Simulation summary

| formula | space group | case | functional | remark | result |
|---|---|---|---|---|---|
| rhombohedral IrFeTi2Sb2 | #160 | - | r²SCAN | - | site moments (Fe) 1.90 μB |
| Pb<sub>5</sub>Zr<sub>2</sub>Ti<sub>3</sub>O<sub>15</sub> | Pmm2 | - | r²SCANh | - | magnetic moment 0.00 μB per atom |
| alpha-Hf<sub>2</sub>O(PO<sub>4</sub>)<sub>2</sub> | C2/m | - | r²SCAN | - | strongest Raman line 1031 cm-1; strongest Raman line percent of area 11; strongest Raman line efficiency 35 ×10⁻⁹ per cm per sr; total Raman efficiency 300 ×10⁻⁹ per cm per sr; mean electronic permittivity 3.12 |
| Li<sub>7</sub>FeO<sub>5</sub>F | P1 | - | r²SCAN+U shifted to the HSE06 gap | - | calculated onset above band gap 0.10 eV; onset of direct absorption at 10 per μm 2.33 eV; direct absorption at 589 nm 0.00 per μm; efficiency of an ideal solar cell 0.5 μm thick by direct absorption 15.3 % |
| CaSnS<sub>2</sub> | P2<sub>1</sub>/m | - | r²SCAN with spin–orbit coupling | The undoped crystal's own electrons and holes change the coefficient by 10 μV/K or more up to 10¹⁸ per cm³ at 900 K, and the second set's often at heavier doping and lower temperature too. Those values hang on the gap, and on giving electrons and holes the same relaxation time. r2SCAN usually makes a gap too narrow. HSE06 gives these bands a gap of 0.81 eV | undoped conductivity over relaxation time (best conducting, 300 K) 1.6e-05 ×10¹⁸ per Ω m s; undoped conductivity over relaxation time (best conducting, 600 K) 0.015 ×10¹⁸ per Ω m s; undoped conductivity over relaxation time (best conducting, 900 K) 0.19 ×10¹⁸ per Ω m s; undoped conductivity over relaxation time (second, 300 K) 1.4e-05 ×10¹⁸ per Ω m s; undoped conductivity over relaxation time (second, 600 K) 0.012 ×10¹⁸ per Ω m s; undoped conductivity over relaxation time (second, 900 K) 0.14 ×10¹⁸ per Ω m s |
| Ce<sub>3</sub>Th<sub>3</sub>O<sub>11</sub> | Pm | - | r²SCAN+U | - | mean Bader charge (Ce) 2.22 e; mean Bader charge (Th) 2.77 e; mean Bader charge (O) -1.36 e |
| TiPd<sub>9</sub>Te<sub>2</sub> | P4/mmm | - | r²SCAN | - | interband ε2 (3 eV) 17; interband ε2 (5 eV) 7.2 |
| C<sub>14</sub>H<sub>24</sub>N<sub>6</sub>Rb<sub>2</sub> | P-1 | - | HSE06 | - | calculated layer band gap 1.44 eV |
| V<sub>4</sub>WFe | P4/mmm | - | r²SCAN | - | Neel temperature 863 K; mean field temperature 1420 K; Curie Weiss temperature -2150 K; magnon bandwidth 635 meV; fastest magnon speed 130 km/s; slowest magnon speed 93 km/s |
| ZrTi2N3 | P-3m1 | O substituting for N (site 2 of 4), 1 in 24 | HSE06 | - | substitution energy -1.63 eV |
| Pb<sub>8</sub>Zr<sub>5</sub>Ti<sub>3</sub>O<sub>24</sub> | Pm | In<sub>Zr</sub> | the study of a defect (r²SCAN, against HSE06's band edges, with one trapped carrier's self-interaction removed) | - | defect's formation energy in mid-gap, under the growth that favours it -0.10 eV |
| Sc<sub>2</sub>SbO | Pmmn | - | the RPA on formation and cohesion (on r²SCAN's orbitals) | - | cohesive energy by the RPA 5.38 eV per atom; formation energy by the RPA -2.11 eV per atom |